With r2SCAN, we obtain for a Ba6Bi3O(221) slab in Cmc2_1, orthorhombic a ΔE_ads of undissociated N2 at the r²SCAN level of -1.06 eV.